Computed values

With PBEsol+DMFT, we obtain for the IrCo (10-10) surface [P-3m1] (6.9 Å thick film) an electronic specific heat coefficient Cel/T of 28.86 mJ/(mol K²). With PBEsol+DMFT, we obtain for Ir5Pd [Pm] (at a pressure of 4 GPa) an electronic specific heat coefficient Cel/T of 17.892 mJ/(mol K²). With PBEsol+DMFT, we obtain for TiPt2Al4 [R-3m] (+1.5% biaxial strain in (11-20), no Poisson relaxation) an electronic specific heat coefficient Cel/T of 21.917 mJ/(mol K²). With PBEsol+DMFT, we obtain for TiIrCuGa [F-43m] an electronic specific heat coefficient Cel/T of 8.276 mJ/(mol K²). Calculations on Ti3IrCo2 [P-3m1] with PBEsol+DMFT yield an electronic specific heat coefficient Cel/T of 39.108 mJ/(mol K²). Calculations on LiPd2 [Fd-3m] with PBEsol+DMFT yield an electronic specific heat coefficient Cel/T of 3.816 mJ/(mol K²). With PBEsol+DMFT, we obtain for Al3Co4Si4 [I-43m] an electronic specific heat coefficient Cel/T of 12.20 mJ/(mol K²). With PBEsol+DMFT, we obtain for YNi2GeAs [Fmm2] an electronic specific heat coefficient Cel/T of 5.695 mJ/(mol K²). Calculations on AgCo4Ni3 [P3m1] with PBEsol+DMFT yield an electronic specific heat coefficient Cel/T of 90.72 mJ/(mol K²). With PBEsol+DMFT, we obtain for TiCo [Pnma] an electronic specific heat coefficient Cel/T of 5.052 mJ/(mol K²). Calculations on Ru2RhCo4 [Cm] with PBEsol+DMFT yield an electronic specific heat coefficient Cel/T of 56.280 mJ/(mol K²). With PBEsol+DMFT, we obtain for NbO-type molybdenum mononitride (MoN) an electronic specific heat coefficient Cel/T of 2.204 mJ/(mol K²).